{"compound": "Ca2Zn3In", "space_group": "Cm, #8", "method": "r²SCAN", "unit cell volume (12 atoms) [Å³]": 267.3}
{"compound": "MoCr7", "space_group": "I4/mmm, #139", "method": "r²SCAN", "cell volume V (16 atoms) [Å³]": 190.6}
{"compound": "Rb2Mg4P3", "space_group": "P-3m1", "method": "r²SCAN", "unit cell volume [Å³]": 266.2, "number of formula units Z": 1}
{"compound": "Zr4VSe8", "space_group": "C2/m, #12", "method": "r²SCAN", "cell volume [Å³]": 613.9, "number of formula units Z": 2}
{"compound": "Sr2Sc2O5", "space_group": "P4/mmm", "method": "SevenNet-0 (machine-learned potential)", "volume of the conventional unit cell (Z = 1) [Å³]": 133.4}
{"compound": "AgMg2GaSe4", "space_group": "I-42m", "method": "r²SCAN", "unit cell volume [Å³]": 408.3, "number of formula units Z": 2}
{"compound": "TcRh", "space_group": "R-3m", "method": "GGA-PBEsol", "volume of the conventional unit cell (hexagonal axes, Z = 3) [Å³]": 82.26}
{"compound": "W2TeO9", "space_group": "P-3m1", "method": "GGA-PBEsol", "cell volume V (Z = 1) [Å³]": 164.2}
{"compound": "RbNa2TaSe4", "space_group": "I-42m, #121", "method": "r2SCAN+D3(BJ)-ATM", "unit-cell volume [Å³]": 496.8, "number of atoms in the cell": 16, "volume per atom [Å³]": 31.05}
{"compound": "AgCu2SbTe4", "space_group": "I-42m, #121", "method": "PET-MAD-S 1.6 (machine-learned potential)", "cell volume [Å³]": 475.3, "number of atoms in the cell": 16}
{"compound": "La2ZnNiS5", "space_group": "Pnma, #62", "method": "r2SCAN+rVV10", "unit cell volume [Å³]": 720.0, "number of formula units Z": 4, "volume per atom [Å³]": 20.00}
{"compound": "YAuCl6", "space_group": "C2, #5", "method": "r²SCAN", "unit cell volume [Å³]": 493.4, "number of formula units Z": 2}